With DFT (PBE), we obtain for RbZn$_4$Sb$_3$ (R$\bar{3}$m, no. 166) a density of 5.22 g/cm³, an energy above competing phases of 23 meV/atom, a cohesive energy of 1.80 eV/atom and a states at Fermi level of 0.206 per eV per atom.
With PBEsol+D3(BJ), we obtain for LiF (Fm$\bar{3}$m, no. 225) (+1% biaxial (111) strain at constant perpendicular cell length) (remark: doubtful) a hole mass (harmonic mean over directions) of 2.295 m_e.
With r2SCAN+rVV10, we obtain for Bi$_2$SeS$_2$ (P$\bar{3}$m1, no. 164) a formation energy of -0.41 eV per atom.
Calculations on LaRuSn (Pnma, no. 62) with r2SCAN meta-GGA yield a density of 8.28 g/cm³, an energy above competing phases of 13 meV/atom, a cohesive energy of 5.11 eV/atom and a states at Fermi level of 0.49 per eV per atom.